First-principles data

## K2LiScBr6 in Fm-3m
r2SCAN+rVV10 results
field gradient Vzz (K): 0.00 ×10²¹ V/m²
field gradient Vzz (Li): 0.00 ×10²¹ V/m²
field gradient Vzz (Sc): 0.00 ×10²¹ V/m²
field gradient Vzz (Br): 12.4 ×10²¹ V/m²
field gradient's asymmetry (Br): 0.00
quadrupole coupling size (Br): 92.9 MHz

## Ag3IrCl2F6 in C2/m
DFT-r2SCAN results
electrons per atom (filled shells, F 2p): 5.5
band centre from the Fermi level (filled shells, F 2p): -4.94 eV

## BiFMgO₂ in No. 99, holes
r2SCAN + spin-orbit coupling results
highest power factor over relaxation time (300 K): 35 ×10¹⁰ W/(m K² s)
highest power factor over relaxation time (600 K): 82 ×10¹⁰ W/(m K² s)
highest power factor over relaxation time (900 K): 110 ×10¹⁰ W/(m K² s)

## Ge₂InNaO₆ pyroxene, (111̄) face, NaO-terminated, with Ge beneath
DFT-r2SCAN results
filled surface states above valence top: 0.75 eV
tensile surface stress averaged over directions: -0.2 N/m

## SrGa₂Br₆ (strontium gallium bromide) in No. 146
r2SCAN+rVV10 results
energy above hull: 16 meV/atom
cohesive energy: 3.23 eV/atom
density: 3.89 g/cm³

## K2MgH4 in I4/mmm, interstitial H, in equilibrium with the phases into which the crystal would decompose
r2SCAN with HSE06 band edges results
formation energy with Fermi level at valence band top (charge +1): -0.69 eV
formation energy with Fermi level at valence band top (charge 0): 2.30 eV
formation energy with Fermi level at valence band top (charge -1): 4.82 eV

## C₂₆H₁₈Cl₆N₂O₂ in No. 2
r2SCAN+rVV10 results
mean electron mass: 36.00 electron masses

## Ba2SnBi2 in Immm
r2SCAN+rVV10 results
net moment: 0.0 μB per atom